Calculated properties

## ZrWSn2Se4S4 (P-1)
BEEF-vdW results
cell volume (Z = 1): 312.2 Å³
volume per atom: 26.02 Å³

## MnIr₃ (Pm3̄m, no. 221)
rMS-RPBEl results
cell volume (Z = 1): 54.20 Å³

## Mg₃RuRh₂Sn₃ (P6̄2m, no. 189)
r2SCAN results
cell volume (Z = 1): 161.0 Å³

## HfTi3Si4 (Pmmm)
PBEsol results
cell volume (8 atoms): 118.9 Å³
volume per atom: 14.87 Å³

## Sc₂GaAl (Fm3̄m, no. 225)
MACE-MPA-0 (machine-learned potential) results
cell volume: 310.3 Å³
number of formula units Z: 4

## PdCu₇ (Fm3̄m, no. 225)
r2SCAN results
cell volume (32 atoms): 382.3 Å³

## Hf₂NbBi (P4/mmm, no. 123)
PBEsol results
cell volume (Z = 1): 83.66 Å³

## CaPb2Zr3O9 (P4mm)
PBEsol results
cell volume (15 atoms): 214.4 Å³

## CaSnP₂O₈ (C2/m, no. 12)
PBEsol results
cell volume: 303.6 Å³
number of formula units Z: 2
volume per atom: 12.65 Å³

## Al₂SSe₂ (Cc, no. 9)
MACE-MPA-0 (machine-learned potential) results
cell volume: 495.5 Å³
number of atoms in the cell: 20
volume per atom: 24.78 Å³

## CsRb2ReO4 (P-42c)
PBEsol results
cell volume: 345.5 Å³
number of formula units Z: 2

## K₂HgTiS₄ (I4̄, no. 82)
r²SCAN+rVV10 results
cell volume: 433.6 Å³
number of atoms in the cell: 16

## Ge₅C₃ (P4̄3m, no. 215)
PET-OMat-S (machine-learned potential) results
cell volume: 117.7 Å³
number of formula units Z: 1

## ZrVMn (Imma, no. 74)
MACE-MPA-0 (machine-learned potential) results
cell volume: 184.8 Å³
number of formula units Z: 4

## AlGaNP (P3m1, no. 156)
PBEsol results
cell volume (4 atoms): 61.71 Å³

## Nb3VC3Si (P3m1)
MACE-MPA-0 (machine-learned potential) results
cell volume (Z = 2): 192.6 Å³

## CdZn3S3Te (P3m1)
PET-MAD-S 1.6 (machine-learned potential) results
cell volume: 185.4 Å³
number of formula units Z: 1

## Ni₂B (Fddd, no. 70)
r2SCAN results
cell volume: 409.9 Å³
number of atoms in the cell: 48
volume per atom: 8.540 Å³

## S₂O₃F₄ (P1, no. 1)
r²SCAN+D3 results
cell volume (Z = 1): 123.1 Å³

## HfTa₂TiSi₄ (R3m, no. 160)
vdW-DF-cx results
cell volume (hexagonal axes): 413.5 Å³
number of formula units Z: 3
volume per atom: 17.23 Å³

## InTaO₄ (P4̄m2, no. 115)
PBE results
cell volume: 69.39 Å³
number of atoms in the cell: 6
volume per atom: 11.56 Å³

## MoPtS₄ (P6̄m2, no. 187)
rev-vdW-DF2 results
cell volume: 111.7 Å³
number of atoms in the cell: 6

## RuB₂ (Pnma, no. 62)
r²SCAN+rVV10 results
cell volume: 104.3 Å³
number of atoms in the cell: 12
volume per atom: 8.690 Å³

## LiBa₂CuAs₂ (P6̄m2, no. 187)
PBE results
cell volume: 315.5 Å³
number of formula units Z: 2

## CsRbCoF₄ (Pnma, no. 62)
PBE+U results
cell volume: 610.7 Å³
number of atoms in the cell: 28

## hexagonal VSi₂
PBE results
cell volume: 115.7 Å³
number of atoms in the cell: 9
volume per atom: 12.86 Å³

## BaZnF₄ (Cmc2₁, no. 36)
HSE06 results
cell volume (24 atoms): 365.5 Å³

## VGe₂ (I4/mmm, no. 139)
r2SCAN results
cell volume: 86.81 Å³
number of atoms in the cell: 6
volume per atom: 14.47 Å³

## NaAg₄Cl₅ (I4/mmm, no. 139)
GFN1-xTB (tight binding) results
cell volume (Z = 2): 423.7 Å³

## Mn₂Pd₅In (Pbam, no. 55)
r2SCAN results
cell volume (Z = 2): 247.8 Å³

## In₂SeS (Pmn2₁, no. 31)
PET-OMat-S+D3(BJ) (machine-learned potential) results
remark: doubtful: it relaxed to a cell whose proportions differ from the given one's by over 8%
cell volume: 195.9 Å³
number of formula units Z: 2

## 1T-TaSe₂
rVV10 results
cell volume (3 atoms): 68.35 Å³
volume per atom: 22.78 Å³